ZnCaSr₄ (P4/mmm, tetragonal) by HSE06 => conventional cell volume (Z = 1) 273.6 Å³
C₁₄H₁₃N₃O (P2₁, monoclinic) by r²SCAN+rVV10 => conventional cell volume 576.6 Å³, number of formula units Z 2
CrPd4Au4 (I4/mmm) by MACE-MPA-0 (machine-learned potential) (remark: not the ground state) => conventional cell volume 297.6 Å³, number of atoms in the cell 18
SnTi₄C₂Se (P6̄m2, hexagonal) by optB86b-vdW => conventional cell volume (Z = 1) 112.8 Å³
MnCuBaS₃ (P2₁/m, monoclinic) by SevenNet-0 (machine-learned potential) => conventional cell volume (Z = 2) 258.4 Å³
NiUSb₂ (P4/nmm, tetragonal) by r2SCAN (remark: not the ground state; doubtful) => conventional cell volume (Z = 2) 179.1 Å³
wolframite indium tantalate (P2/c, monoclinic) by optB86b-vdW => conventional cell volume 146.8 Å³, number of atoms in the cell 12, volume per atom 12.23 Å³
InCa₂Li (Fm3̄m, cubic) by r2SCAN => conventional cell volume 459.4 Å³, number of formula units Z 4